DFT results

Compound; Space group; System; Method; Result
MnPd₆Au₂; P-1; -; r2SCAN meta-GGA; "distance to the convex hull 18 meV atom⁻¹; atomisation energy per atom 4.06 eV atom⁻¹; N(EF) 0.63 per eV per atom; band value of the electronic specific heat coefficient 13.32 mJ/(mol K²); density 12.93 g/cm³; formation energy with SOC -0.209 eV atom⁻¹"
Sc₃InO; Pm-3m; -; r²SCAN, harmonic, at constant volume; CV(298 K) from r2SCAN harmonic phonons 111.5 J/(mol K)
ScMgTi; P4/nmm; -; r2SCAN meta-GGA; "distance to the convex hull 54 meV atom⁻¹; atomisation energy per atom 3.45 eV atom⁻¹; N(EF) 0.77 per eV per atom; band value of the electronic specific heat coefficient 5.46 mJ/(mol K²); density 3.02 g/cm³"
TaNiAl; Imma; using the TaAgAl cell parameters; PBEsol+DMFT; Sommerfeld coefficient 11.937 mJ/(mol K²)